Computed values

The (001) surface of Fe2AlGe (space group P4/mmm) (ending in half a plane of Fe over AlGe) was studied in r²SCAN, where its work function equals 4.17 eV.
Within HSE, TiPt6Ge6 (space group P6/mmm) (remark: doubtful: it includes the strain energy of another functional's geometry) is found to have a ΔEf of -0.32 eV atom⁻¹.
Within r²SCAN, Ta2V3Sn (space group P63/mmc) is found to have a L* value of 79, a CIELAB a* of 2, a CIELAB b* of 3 and a chroma C* of 3.
Mg2FeSbO6 (space group P21/m) was studied in HSE, where its theoretical band-gap energy equals 3.81 eV.